First-principles data

lithium rhodium oxide (Li3RhO4) (C2/m)
functional: r²SCAN+SOC
orbital moments (spins along [1 0 −0.97], Rh): 0.035 μB
orbital moments (spins along b, Rh): 0.041 μB

ScZr2Fe9 intermetallic (R-3m)
functional: r²SCAN+SOC
orbital moments (spins along a, Sc): -0.002 μB

calcium cobalt nickel arsenide (Ca2CoNi3As4) (P-4m2)
functional: r²SCAN+SOC
orbital moments (spins along c, Co): 0.073 μB
orbital moments (spins along a, Co): 0.071 μB

MgCoNi intermetallic (Imma)
functional: r²SCAN+SOC
orbital moments (spins along c, Co): 0.077 μB
orbital moments (spins along c, Ni): 0.033 μB

iron tungsten silicide (Fe2WSi) (P4/mmm)
functional: r²SCAN+SOC
orbital moments (spins along c, Fe): 0.092 μB
orbital moments (spins along a, Fe): 0.077 μB

ordered Zr0.5Ti0.5Co (P4/mmm)
functional: r²SCAN+SOC
orbital moments (spins along c, Ti): -0.009 μB
orbital moments (spins along c, Co): 0.045 μB
orbital moments (spins along a, Co): 0.047 μB

Mg4MnAu5 intermetallic (P4/mmm)
functional: r²SCAN+SOC
orbital moments (spins along a, Mn): -0.022 μB

MoFeNiPt intermetallic (I-4m2)
functional: r²SCAN+SOC
orbital moments (spins along c, Fe): 0.060 μB
orbital moments (spins along c, Pt): 0.027 μB